r2SCAN+rVV10 predicts that a (31-1)-oriented Ti3Pb2O8 surface (space group C2/m, #12) (O-terminated, with O and Ti beneath) has a γ_surf of 0.62 J/m².
DFT-r2SCAN gives a (100)-oriented PdTi2Si2 surface (space group P4/mbm, #127) (thickness t = 9.3 Å) a γ_surf of 2.17 J/m².
DFT-r2SCAN predicts that a (01-12)-oriented Sc3S2 surface (space group R-3m, #166) (Sc-terminated, with S, Sc and S beneath) has a γ_surf of 1.10 J/m².
DFT-r2SCAN predicts that the (10-12) surface of BaSb2O6 (space group P-31m) has a γ_surf of 0.88 J/m².
DFT-r2SCAN gives a (100)-oriented BeMo2B surface (space group Amm2, #38) a γ_surf of 3.64 J/m².
DFT-r2SCAN gives a (121)-oriented olivine-type SnMg2S4 surface a γ_surf of 0.53 J/m².
r2SCAN+rVV10 gives a (110)-oriented GaCo2Ir surface (space group F-43m, #216) (thickness t = 8.2 Å) (remark: doubtful: it includes the strain energy of another functional's geometry) a γ_surf of 2.11 J/m².
r2SCAN+rVV10 predicts that a (10-14)-oriented Ti2LiTe4 surface (space group R-3m, #166) has a γ_surf of 0.48 J/m².